Simulation summary

fcc Cu (110)/tetragonal CuInSe₂ (110) interface | r2SCAN+rVV10 (remark: this method failed a lab check: work of separation) | work of separation 1.52 J/m²
Ruddlesden-Popper Zn₂K₃F₇, (100) plane strained biaxially by +2.4% | SCAN+rVV10 | calculated smallest direct gap 6.035 eV
CaCuSF [P4/nmm], interstitial H, in the growth that favours it most | r2SCAN with HSE06 band edges | formation energy with Fermi level at valence band top (charge +1) 1.23 eV | formation energy with Fermi level at valence band top (charge 0) 2.44 eV | formation energy with Fermi level at valence band top (charge -1) 4.01 eV
In4AlP3As2 [Imm2], on the lattice of Ga4AlP3As2 | r²SCAN | mean distance to the nearest neighbour 2.354 Å | mean distance from the In site to its 4 nearest neighbours 2.442 Å
CaFe2O4-type SrIn₂O₄ (100)/GaSe (0001) (P6₃/mmc) interface | r2SCAN+rVV10 | work of separation 0.303 J/m² | shortest distance across 3.14 Å | interface dipole -0.0241 eV
h-BN [P63/mmc], sheet, 3 layers | DFT-LDA | cleavage energy 0.16 J/m²
Ba2AuAl [R3m] | r2SCAN+rVV10 | electrons per atom (filled shells, Ba 5p) 6.0 | band centre from the Fermi level (filled shells, Ba 5p) -14.30 eV | electrons per atom (filled shells, Au 5d) 9.7 | band centre from the Fermi level (filled shells, Au 5d) -4.96 eV | electrons per atom (filled shells, Al 3p) 2.9 | band centre from the Fermi level (filled shells, Al 3p) -1.94 eV
SrPtSn2Si [I4mm] | r²SCAN | formation energy -0.64 eV per atom